DFT results

## Mn16Rh15AgSi16 (space group Cm)
DFT (PBEsol) results
largest atomic magnetic moment: 3.16 Bohr magnetons
saturation magnetization: 0.95 T
modulus of the electron spin polarization P(EF): 39 %
E(lowest non-FM order) − E(FM): 14 meV per magnetic atom

## Cr2NbO6 (space group Pbcn)
r²SCAN+U results
remark: the magnetic order is undecided
largest atomic magnetic moment: 2.14 Bohr magnetons
saturation magnetization: 0.63 T
modulus of the electron spin polarization P(EF): 100 %
E(lowest non-FM order) − E(FM): 1 meV per magnetic atom

## SrCaCu(PO4)2 (space group P-1)
r²SCAN+U results
largest atomic magnetic moment: 0.73 Bohr magnetons
saturation magnetization: 0.00 T
E(lowest non-FM order) − E(FM): -1 meV per magnetic atom

## full-Heusler Rh2HfAl
r2SCAN meta-GGA results
remark: the magnetic order is undecided
largest atomic magnetic moment: 0.14 Bohr magnetons
saturation magnetization: 0.05 T
modulus of the electron spin polarization P(EF): 12 %
E(lowest non-FM order) − E(FM): 1 meV per magnetic atom

## SrSmFeO4 (space group I4mm)
HSE06 hybrid DFT results
remark: 4f moments left out
largest atomic magnetic moment: 3.89 Bohr magnetons
saturation magnetization: 0.00 T
E(lowest non-FM order) − E(FM): -216 meV per magnetic atom

## V2AlAs3 (space group P2_1)
r²SCAN+rVV10 results
largest atomic magnetic moment: 1.75 Bohr magnetons
saturation magnetization: 0.00 T
modulus of the electron spin polarization P(EF): 0.00 %
E(lowest non-FM order) − E(FM): -59 meV per magnetic atom

## hexagonal BaTcO3
r2SCAN meta-GGA results
largest atomic magnetic moment: 1.46 Bohr magnetons
saturation magnetization: 0.00 T
E(lowest non-FM order) − E(FM): -307 meV per magnetic atom

## CePd2Ga3 (space group P6/mmm)
r²SCAN+rVV10 results
remark: the magnetic order is undecided
largest atomic magnetic moment: 0.87 Bohr magnetons
saturation magnetization: 0.00 T
modulus of the electron spin polarization P(EF): 0.00 %
E(lowest non-FM order) − E(FM): -2 meV per magnetic atom